Computed values

[r²SCAN] BaAg6Sn6 (space group Immm, no. 71), Sn-119 Moessbauer spectrometry: average isomer shift relative to CaSnO3 or SnO2 = 2.49 mm/s
[r²SCAN] Ni5RhIn3Sn3 (space group Pmm2), 119Sn Mössbauer spectrum: average isomer shift relative to CaSnO3 or SnO2 = 1.91 mm/s
[r²SCAN] RhPd2Sn4 (space group C2/m), 119Sn Mössbauer spectrum: average isomer shift relative to CaSnO3 or SnO2 = 2.09 mm/s
[r²SCAN] Y2Ru3Sn5 (space group Ibam, no. 72), Sn-119 Moessbauer spectrometry: average isomer shift relative to CaSnO3 or SnO2 = 1.77 mm/s
[r²SCAN] Sr2Ag4GaSn3 (space group P-4m2, no. 115), Sn-119 Moessbauer spectrometry: average isomer shift relative to CaSnO3 or SnO2 = 1.98 mm/s
[r²SCAN] Nb12ZnSn3 (space group Pmmm, no. 47), Sn-119 Moessbauer spectrometry: average isomer shift relative to CaSnO3 or SnO2 = 1.41 mm/s
[r2SCAN+rVV10] K3Sn5Cl3F10 (space group Cmcm, no. 63), Sn-119 Moessbauer spectrometry: average isomer shift relative to CaSnO3 or SnO2 = 3.52 mm/s
[r²SCAN] Sc3Pd4Sn4 (space group Immm, no. 71), Sn-119 Moessbauer spectrometry: average isomer shift relative to CaSnO3 or SnO2 = 1.67 mm/s
[r²SCAN] Ba2Rh3InSn4 (space group P-4m2, no. 115), Sn-119 Moessbauer spectrometry: average isomer shift relative to CaSnO3 or SnO2 = 1.88 mm/s
[r²SCAN] SrAlSn2 (space group P21/m, no. 11), Sn-119 Moessbauer spectrometry: average isomer shift relative to CaSnO3 or SnO2 = 2.14 mm/s
[r²SCAN] V12WSn3 (space group Pmmm, no. 47), Sn-119 Moessbauer spectrometry: average isomer shift relative to CaSnO3 or SnO2 = 1.46 mm/s
[r²SCAN] Ba2GaSn3 (space group Pmm2), 119Sn Mössbauer spectrum: average isomer shift relative to CaSnO3 or SnO2 = 2.12 mm/s
[r²SCAN] La2MgAu3Sn4 (space group P-4m2), 119Sn Mössbauer spectrum: average isomer shift relative to CaSnO3 or SnO2 = 1.90 mm/s
[r²SCAN] La4TiSn8 (space group Pmm2), 119Sn Mössbauer spectrum: average isomer shift relative to CaSnO3 or SnO2 = 2.17 mm/s